Calculated properties

Q: What does r2SCAN give for YZrIr2Al (I-4m2)?
A: The cell volume is 198.8 Å³ and the number of atoms in the cell is 10.

Task: estimate the PBEsol result for dinickel phosphide (Fm-3m).
Answer: cell volume 139.6 Å³ and number of atoms in the cell 12

Q: What does r2SCAN give for Sc6Nb2C7 (P4_332)?
A: The cell volume (Z = 4) is 795.0 Å³ and the volume per atom is 13.25 Å³.

Q: What does HISS give for LiLuSeS (P1)?
A: The cell volume is 249.5 Å³ and the number of atoms in the cell is 12.

Task: estimate the r2SCAN result for FePtNi4 (Cmmm).
Answer: cell volume (Z = 2) 140.3 Å³ and volume per atom 11.69 Å³

Q: What does PBEsol+D3(BJ) give for zinc-blende calcia?
A: The cell volume is 136.9 Å³ and the number of atoms in the cell is 8.

Task: estimate the r2SCAN+rVV10 result for C16H14N4O5 (P-1).
Answer: cell volume (Z = 2) 730.1 Å³

Q: What does r2SCAN+rVV10 give for CsPaO3 (Pm-3m)?
A: The cell volume (Z = 1) is 86.10 Å³.

Task: estimate the r2SCAN+D4 result for NbTeI (C2/m).
Answer: cell volume 355.7 Å³ and number of formula units Z 4

Q: What does r2SCAN give for Mg3NbO5 (P1)?
A: The cell volume (54 atoms) is 565.4 Å³.

Q: What does PBE give for LuNi5 (P6/mmm)?
A: The cell volume is 80.21 Å³ and the number of formula units Z is 1.

Task: estimate the PET-OMat-S (machine-learned potential) result for Pd2AlSn3 (Pn-3m).
Answer: cell volume 262.4 Å³ and number of atoms in the cell 12

Q: What does SCAN+rVV10 give for In2Ga3AlP2As4 (P1)?
A: The cell volume is 280.6 Å³, the number of formula units Z is 1 and the volume per atom is 23.39 Å³.

Q: What does HSE06+D3 give for tetragonal thallium monoselenide (I4/mcm)?
A: The cell volume (16 atoms) is 430.9 Å³.

Q: What does HSE06 give for Cs11TlBi4O12 (R3)?
A: The cell volume (hexagonal axes, Z = 3) is 2442 Å³.

Task: estimate the r2SCAN+rVV10 result for Cs3AlCl6 (C2/m).
Answer: cell volume (40 atoms) 1371 Å³

Task: estimate the PBEsol result for VMo2S4 (C2/m).
Answer: cell volume (Z = 2) 214.6 Å³

Task: estimate the r2SCAN result for Li2GdSiN3 (C2/m).
Answer: cell volume 322.3 Å³ and number of atoms in the cell 28

Q: What does r2SCAN+U give for AlV2O4 (I4_1/amd)?
A: The cell volume (Z = 4) is 282.8 Å³.

Q: What does LDA give for CaMg2Bi2 (P-3m1)?
A: The cell volume is 142.3 Å³ and the number of atoms in the cell is 5.

Q: What does r2SCAN+U give for molybdenum ferrite (C2/m)?
A: The cell volume (28 atoms) is 320.0 Å³ and the volume per atom is 11.43 Å³.

Task: estimate the HSE06 result for TiNbRu3Ga (Amm2).
Answer: cell volume (12 atoms) 173.0 Å³

Task: estimate the PBE result for Cu3Al4 (C2/m).
Answer: cell volume (Z = 2) 198.1 Å³

Task: estimate the r2SCAN result for Bi16Ti15RuO56 (P-1).
Answer: cell volume 1126 Å³ and number of atoms in the cell 88

Task: estimate the r2SCAN+rVV10 result for manganese monoxide (Cmc2_1).
Answer: cell volume 101.5 Å³ and number of atoms in the cell 8

Task: estimate the r2SCAN+rVV10 result for V3C (Pnma).
Answer: cell volume 173.1 Å³, number of formula units Z 4 and volume per atom 10.82 Å³

Task: estimate the PBE+D3(BJ) result for scandium(III) chloride (R-3) (remark: doubtful).
Answer: cell volume (hexagonal axes, 24 atoms) 618.6 Å³

Task: estimate the r2SCAN result for LiPb2O2Br (Pmmn).
Answer: cell volume (Z = 2) 268.2 Å³ and volume per atom 22.35 Å³

Q: What does LDA give for K2CdSiO4 (I-4)?
A: The cell volume is 240.4 Å³ and the number of formula units Z is 2.

Q: What does r2SCAN+rVV10 give for WMoO6 (Pmc2_1)?
A: The cell volume is 196.6 Å³ and the number of atoms in the cell is 16.

Task: estimate the GFN1-xTB (tight binding) result for Ge2Sn3 (R-3m).
Answer: cell volume (hexagonal axes) 897.8 Å³ and number of atoms in the cell 30

Task: estimate the LDA result for CdSnSe2 (P4mm).
Answer: cell volume (4 atoms) 99.85 Å³